Computed values

DFT (r2SCAN) run on Y3O4Br (space group #63), 300 K finished: phononic part of the thermal conductivity = 6.2 W/m·K, κ_lat without phonon-isotope scattering = 6.3 W/m·K, phonon thermal conductivity κph in grains of size 100 nm = 4.7 W/m·K, phonon thermal diffusivity = 3.1 mm²/s, CV per unit volume = 1.98 MJ/(m³ K), anharmonic phonon line width in % of frequency (heat-capacity-weighted average) = 1.4